Computed values

Within DFT (r2SCAN), ScAgGa2 in P4/mmm is found to have a 4p-projected electron count per Ga site in the occupied bands of 2.3 and an occupied Ga 4p band center relative to the Fermi level of -3.03 eV.